DFT results

Formula  Space group  Theory  Unit cell volume [Å³]  Number of formula units Z
Mg-Cd-Pt-In compound MgCdPt2In2  P-4m2, no. 115  HSEsol  125.3  1